Simulation summary

Crystal, Space group, Theory, Remark, Mixing energy relative to Cd2HgSeTe2 and Mg2HgSeTe2 in the Cm structure [meV/atom]
MgCdHgSeTe2, No. 1, DFT-LDA, doubtful: it includes the strain energy of another functional's geometry, -8.197